Compound & Space group & Functional & Result \\
\hline
tetragonal Ir$_4$Eu$_3$Ge$_{16}$ & #139 & PBE+U & volume of the conventional unit cell 960.9 Å³; number of formula units Z 2 \\
Hf2CN & R-3m & r2SCAN & volume of the conventional unit cell (hexagonal axes, 24 atoms) 287.8 Å³; volume per atom 11.99 Å³ \\